Compound  Space group  Method  Result
RbBaNb2S6  P-3m1, trigonal  DFT-r2SCAN  conventional cell volume 495.6 Å³; number of formula units Z 2; volume per atom 24.78 Å³
CSi3  Fmm2, orthorhombic  PET-OMat-S (machine-learned potential)  unit cell volume (Z = 4) 250.3 Å³